DFT results

We ran Boltzmann equation in PET-MAD, on a structure that the potential relaxed and DFT didn't on Li6SbTe4I3 [R3, #146] (temperature: 300) and found that its off-diagonal share of the lattice thermal conductivity at 300 K in an MLIP-based BTE calculation is 7.47 %, its 4ph share of the total scattering rate of heat-carrying phonons at 300 K (phonon BTE with an ML potential) is 16.9 %, its Λ at κ_cum/κ_L = 0.5 (MLP-based phonon BTE, 300 K) is 48.2 nm, its a-axis lattice thermal conductivity at 300 K (BTE, machine-learned potential) is 1.22 W m⁻¹ K⁻¹, its lattice thermal conductivity along the b axis at 300 K from the Boltzmann transport equation with a machine-learning potential is 1.22 W m⁻¹ K⁻¹ and its c-axis phonon thermal conductivity κ_ph at T = 300 K (Boltzmann transport equation, MLFF) is 1.25 W m⁻¹ K⁻¹. When HfYCON3 [P-3m1, #164] (temperature: 300) is calculated with Boltzmann equation in PET-MAD, on a structure that the potential relaxed and DFT didn't, the off-diagonal share of the lattice thermal conductivity at 300 K in an MLIP-based BTE calculation is 8.19 %, the 4ph share of the total scattering rate of heat-carrying phonons at 300 K (phonon BTE with an ML potential) is 16.1 %, the Λ at κ_cum/κ_L = 0.5 (MLP-based phonon BTE, 300 K) is 16.2 nm, the a-axis lattice thermal conductivity at 300 K (BTE, machine-learned potential) is 5.32 W m⁻¹ K⁻¹, the lattice thermal conductivity along the b axis at 300 K from the Boltzmann transport equation with a machine-learning potential is 5.32 W m⁻¹ K⁻¹ and the c-axis phonon thermal conductivity κ_ph at T = 300 K (Boltzmann transport equation, MLFF) is 2.48 W m⁻¹ K⁻¹. When SnIn2ZnP4 [I-42m, #121] (temperature: 300) is calculated with Boltzmann equation in PET-MAD, on a structure that the potential relaxed and DFT didn't, the off-diagonal share of the lattice thermal conductivity at 300 K in an MLIP-based BTE calculation is 0.14 %, the 4ph share of the total scattering rate of heat-carrying phonons at 300 K (phonon BTE with an ML potential) is 20.6 %, the Λ at κ_cum/κ_L = 0.5 (MLP-based phonon BTE, 300 K) is 387.0 nm, the a-axis lattice thermal conductivity at 300 K (BTE, machine-learned potential) is 37.53 W m⁻¹ K⁻¹, the lattice thermal conductivity along the b axis at 300 K from the Boltzmann transport equation with a machine-learning potential is 37.53 W m⁻¹ K⁻¹ and the c-axis phonon thermal conductivity κ_ph at T = 300 K (Boltzmann transport equation, MLFF) is 37.49 W m⁻¹ K⁻¹. When VCrKO3F3 [P212121, #19] (temperature: 300) is calculated with Boltzmann equation in PET-OMat, on a structure that the potential relaxed and DFT didn't, the off-diagonal share of the lattice thermal conductivity at 300 K in an MLIP-based BTE calculation is 35.47 %, the 4ph share of the total scattering rate of heat-carrying phonons at 300 K (phonon BTE with an ML potential) is 9.7 %, the Λ at κ_cum/κ_L = 0.5 (MLP-based phonon BTE, 300 K) is 2.6 nm, the a-axis lattice thermal conductivity at 300 K (BTE, machine-learned potential) is 1.37 W m⁻¹ K⁻¹, the lattice thermal conductivity along the b axis at 300 K from the Boltzmann transport equation with a machine-learning potential is 1.71 W m⁻¹ K⁻¹ and the c-axis phonon thermal conductivity κ_ph at T = 300 K (Boltzmann transport equation, MLFF) is 1.03 W m⁻¹ K⁻¹. When Ni5Ba6O15 [R32, #155] (temperature: 300) is calculated with Boltzmann equation in PET-OMat, on a structure that the potential relaxed and DFT didn't, the off-diagonal share of the lattice thermal conductivity at 300 K in an MLIP-based BTE calculation is 27.71 %, the 4ph share of the total scattering rate of heat-carrying phonons at 300 K (phonon BTE with an ML potential) is 6.2 %, the Λ at κ_cum/κ_L = 0.5 (MLP-based phonon BTE, 300 K) is 21.8 nm, the a-axis lattice thermal conductivity at 300 K (BTE, machine-learned potential) is 1.26 W m⁻¹ K⁻¹, the lattice thermal conductivity along the b axis at 300 K from the Boltzmann transport equation with a machine-learning potential is 1.26 W m⁻¹ K⁻¹ and the c-axis phonon thermal conductivity κ_ph at T = 300 K (Boltzmann transport equation, MLFF) is 1.82 W m⁻¹ K⁻¹. We ran Boltzmann equation in PET-OMat, on a structure that the potential relaxed and DFT didn't on NdTlTe2 [R-3m, #166] (temperature: 300) and found that its off-diagonal share of the lattice thermal conductivity at 300 K in an MLIP-based BTE calculation is 10.66 %, its 4ph share of the total scattering rate of heat-carrying phonons at 300 K (phonon BTE with an ML potential) is 23.5 %, its Λ at κ_cum/κ_L = 0.5 (MLP-based phonon BTE, 300 K) is 9.6 nm, its a-axis lattice thermal conductivity at 300 K (BTE, machine-learned potential) is 0.75 W m⁻¹ K⁻¹, its lattice thermal conductivity along the b axis at 300 K from the Boltzmann transport equation with a machine-learning potential is 0.75 W m⁻¹ K⁻¹ and its c-axis phonon thermal conductivity κ_ph at T = 300 K (Boltzmann transport equation, MLFF) is 0.60 W m⁻¹ K⁻¹. When ordered BeSe0.25S0.75 [P-43m, #215] (temperature: 300) is calculated with Boltzmann equation in PET-MAD, on a structure that the potential relaxed and DFT didn't, the off-diagonal share of the lattice thermal conductivity at 300 K in an MLIP-based BTE calculation is 0.62 %, the 4ph share of the total scattering rate of heat-carrying phonons at 300 K (phonon BTE with an ML potential) is 4.0 %, the Λ at κ_cum/κ_L = 0.5 (MLP-based phonon BTE, 300 K) is 180.5 nm, the a-axis lattice thermal conductivity at 300 K (BTE, machine-learned potential) is 68.92 W m⁻¹ K⁻¹, the lattice thermal conductivity along the b axis at 300 K from the Boltzmann transport equation with a machine-learning potential is 68.92 W m⁻¹ K⁻¹ and the c-axis phonon thermal conductivity κ_ph at T = 300 K (Boltzmann transport equation, MLFF) is 68.92 W m⁻¹ K⁻¹.